Q: What does r2SCAN give for Ga$_5$Ni$_2$Ti$_4$ (P2/m, No. 10)?
A: The bulk modulus is 130 GPa.

Task: estimate the r2SCAN result for Sn$_4$Pd$_6$Y (P$\bar{6}$m2, No. 187).
Answer: field gradient Vzz (Y) -4.09 ×10²¹ V/m² and field gradient's asymmetry (Y) 0.00